DFT results

Crystal	Space group	Theory	Remark	Result
orthorhombic AlRbGe2O6	#63	r2SCAN+rVV10	-	total spin moment per formula unit 0.00 μB
AgMgF6	P-31c	r2SCAN	-	magnetic moment 0.00 μB/formula unit
tetragonal SnZrSrBaO6	#129	r2SCAN+rVV10	-	total spin moment 0.00 μB/formula unit
hexagonal Pt2B (platinum boride)	#194	HSEsol	-	net moment 0.15 μB/formula unit
orthorhombic CsNdCdTe3 (cesium neodymium cadmium telluride)	#63	r2SCAN+rVV10	4f moments left out	total spin moment 0.00 μB per formula unit
AgSbTe2	R-3m	r2SCAN+rVV10	-	net moment per formula unit 0.00 μB
monoclinic Co3Pb5Ge (cobalt lead germanide)	#12	r2SCAN	-	magnetic moment 2.04 μB per formula unit
tetragonal MgCdSn2As4 (magnesium cadmium tin arsenide)	#82	r2SCAN+rVV10	-	total spin moment per formula unit 0.00 μB
GdNiGe	P63/mmc	PBEsol	another spin order may be lower	net moment per formula unit 7.07 μB
NiCr2O4	Fd-3m	BLYP	-	net moment per formula unit 4.00 μB
cubic Tl2MoCl6 (thallium molybdenum chloride)	#225	MS2	another spin order may be lower	net magnetic moment 2.00 μB per formula unit
monoclinic Zn7OsW8O32 (zinc osmium tungsten oxide)	#3	r2SCAN+U	-	magnetic moment 0.00 μB per formula unit